r2SCAN gives CoCr2Te4 in No. 12 a (ρλ)_max (worst transport axis) of 55.1 ×10⁻¹⁶ Ω m² and a charge-current spin polarization Pj of 65 %.